Computed values

LaIrTe [F4̄3m] by r²SCAN -> V/N 25.8 Å³/atom
ordered Sr₀.₅Ca₀.₅Ga (010) surface [Amm2], 8.2 Å film by PBEsol -> average DOS within approximately ±0.2 eV of the Fermi level 0.645 states/eV per atom
RbZnBP₂O₈ [P1̄], at 300 K by r²SCAN -> lattice component of thermal conductivity (κ_l) 1.3 W m⁻¹ K⁻¹, k_L (no isotope scattering) 1.4 W m⁻¹ K⁻¹, lattice thermal conductivity including grain-boundary scattering (100 nm grains) 1.2 W m⁻¹ K⁻¹, lattice thermal diffusivity (D_lat) 0.71 mm²/s, volumetric specific heat at constant volume 1.90 MJ/(m³ K), C_v-weighted anharmonic phonon linewidth as % of frequency 3.3
BaCoS₂ (001) surface [P1̄], top layer BaCoS₂, then BaCoS₂, pattern: 1 of 2 that end so by r²SCAN -> surface energy 0.58 J/m2
AlSb by r²SCAN+rVV10 and r²SCAN -> α_e 0.120, electron polaron stabilization energy 5.0 meV, electron polaron effective mass 0.33 m_0, α_h 0.131, hole polaron binding energy 5.5 meV, effective mass of the hole polaron 0.41 m_0
BaAgAu₂ [R3̄m] by r²SCAN -> reflectivity at 450 nm 39 %, reflectivity at 550 nm 52 %, reflectivity at 633 nm 59 %, reflectivity at 650 nm 59 %
K4OF2 [Pbam] by r²SCAN -> zz component of the O electric-field-gradient tensor in its principal axis system 2.36 ×10²¹ V/m², O quadrupolar asymmetry parameter η_Q 0.36, O quadrupolar coupling constant C_Q (absolute value) 1.46 MHz, highest NQR transition frequency for O 0.428 MHz, zz component of the F electric-field-gradient tensor in its principal axis system -0.58 ×10²¹ V/m², F quadrupolar asymmetry parameter η_Q 0.08
AgLa₂C₃O₉F [P6̄m2] by r²SCAN -> lowest optical-branch frequency at the BZ center (negative for an imaginary mode) 67.10 cm⁻¹, mean electronic dielectric constant ε_∞ 3.250, long-wavelength index of refraction (isotropic average) 1.803, optical birefringence (extraordinary minus ordinary) -0.190